According to r2SCAN+rVV10, RbAg2InBr6 (R3) has a VB1–VB2 splitting of 0.00 eV.
According to DFT-r2SCAN, β-tricadmium tellurate has a formation enthalpy of -1.31 eV per atom.
According to r2SCAN+SOC, AcAlTeO6 (P-31c) has a valence-band spin splitting Δv of 0.00 meV, a VB spin-splitting coefficient α of 0.00 eV Å, a conduction-electron spin splitting of 0.00 meV and a spin-splitting coefficient α for conduction electrons of 0.00 eV Å.
At the r2SCAN with HSE06 band edges level, a B atom occupying a C lattice site (BC) in magnesium methanide (Fm-3m) shows a FWHM at 300 K of the luminescence from hole capture by a centre of charge -1 of 0.30 eV.
At the DFT-r2SCAN level, LaNi3PdGa (P2/m) shows a reflectivity for light of wavelength 450 nm of 56 %, a reflectivity for light of wavelength 550 nm of 60 %, a reflectivity for light of wavelength 633 nm of 63 % and a reflectivity for light of wavelength 650 nm of 63 %.
According to DFT-r2SCAN, NaCl-type terbium mononitride has a per-axis rms displacement of Tb atoms from equilibrium at 0 K of 0.030 Å and a per-axis rms displacement of N atoms from equilibrium at 0 K of 0.057 Å.
At the r2SCAN with HSE06 band edges level, a substitutional Li dopant (LiGe) in germanium (in the growth that favours it most) (remark: further charges may be stable) shows a defect formation energy of the -2 charge state for EF at the valence band edge of 3.44 eV and a defect formation energy of the -3 charge state for EF at the valence band edge of 3.84 eV.
According to r2SCAN+rVV10, BaBi12Rh4 (Im-3) has a V/N of 27.3 Å^3/atom.